When PdNiSi4 (space group P4/mmm, tetragonal) is calculated with PBE, the unit cell volume is 89.33 Å³, the number of formula units Z is 1 and the volume per atom is 14.89 Å³. We ran r²SCAN on Mg5Si3 (space group I4/mcm, tetragonal) and found that its unit cell volume is 618.2 Å³, its number of formula units Z is 4 and its volume per atom is 19.32 Å³. We ran r²SCAN on ordered Sn0.5Si2.5N4 (space group Pm, monoclinic) and found that its volume of the unit cell is 158.2 Å³ and its number of atoms in the cell is 14. When gallium(III) phosphide (GaP) (space group P42/mnm, tetragonal) is calculated with GFN1-xTB (tight binding), the cell volume V (8 atoms) is 189.5 Å³ and the volume per atom is 23.69 Å³. We ran r²SCAN on Y3O2Cl (space group P63/mmc, hexagonal) and found that its unit-cell volume is 201.1 Å³, its number of formula units Z is 2 and its volume per atom is 16.76 Å³. When CuB9N9I (space group P3) is calculated with r2SCAN+rVV10, the unit-cell volume (Z = 1) is 220.4 Å³ and the volume per atom is 11.02 Å³. When Sr3Ga2P4 (space group C2/c) is calculated with r²SCAN, the unit cell volume is 898.6 Å³, the number of formula units Z is 4 and the volume per atom is 24.96 Å³. We ran PET-OMat-S (machine-learned potential) on titanium orthosilicate (TiSiO4) (space group I41md, tetragonal) and found that its cell volume V (24 atoms) is 224.2 Å³. We ran HSE06 on AlCoRhNi (space group Pmmm) (remark: doubtful: it relaxed to a cell whose proportions differ from the given one's by over 8%) and found that its cell volume is 50.76 Å³ and its number of formula units Z is 1. When CsRb3Se2 (space group P-4m2, tetragonal) is calculated with PBEsol, the volume of the conventional unit cell is 259.9 Å³ and the number of formula units Z is 1. When SrPt3Ga2 (space group P6/mmm, hexagonal) is calculated with PET-MAD-S 1.6 (machine-learned potential), the unit cell volume (6 atoms) is 110.5 Å³. We ran r²SCAN on La2AuZn16 (space group R3m) and found that its cell volume V (hexagonal axes) is 937.1 Å³, its number of atoms in the cell is 57 and its volume per atom is 16.44 Å³. When LiSr2TcO6 (space group P21/c) is calculated with r²SCAN, the unit-cell volume (Z = 2) is 241.4 Å³ and the volume per atom is 12.07 Å³. When cadmium selenide (CdSe) (space group P3221, trigonal) is calculated with PET-MAD-S 1.6 (machine-learned potential), the cell volume (6 atoms) is 153.2 Å³. When SrBiSbO6 (space group P312, trigonal) is calculated with r²SCAN, the conventional cell volume is 137.4 Å³, the number of formula units Z is 1 and the volume per atom is 15.27 Å³. When Mo2Te3Se (space group P63/mmc, hexagonal) is calculated with r2SCAN+rVV10, the unit cell volume is 588.7 Å³, the number of formula units Z is 4 and the volume per atom is 24.53 Å³. We ran r2SCAN+D4 on (C2HN3Cl2)(Cl2) (space group P-1, triclinic) and found that its volume of the conventional unit cell (Z = 2) is 348.8 Å³. When TaTi3Mo2 (space group P4/mmm) is calculated with HSE06, the unit cell volume is 99.26 Å³ and the number of atoms in the cell is 6. When TaCrN2 (space group P-6, hexagonal) is calculated with SevenNet-0 (machine-learned potential), the cell volume (12 atoms) is 126.2 Å³ and the volume per atom is 10.52 Å³. When CaLa2Al3O9 (space group P-3c1) is calculated with r²SCAN, the conventional cell volume is 321.0 Å³, the number of formula units Z is 2 and the volume per atom is 10.70 Å³. When Ba2HfZrO6 (space group Fm-3m, cubic) is calculated with PBEsol, the unit cell volume is 581.2 Å³, the number of formula units Z is 4 and the volume per atom is 14.53 Å³. When Ca2VO4 (space group Fd-3m, cubic) is calculated with r2SCAN+D3(BJ)-ATM, the unit-cell volume is 732.3 Å³ and the number of formula units Z is 8. We ran rMS-RPBEl on Y3In2Al (space group P4/mmm, tetragonal) and found that its unit cell volume is 154.3 Å³ and its number of formula units Z is 1. When IrSbP (space group Pbca, orthorhombic) is calculated with r²SCAN, the conventional cell volume (24 atoms) is 443.0 Å³ and the volume per atom is 18.46 Å³.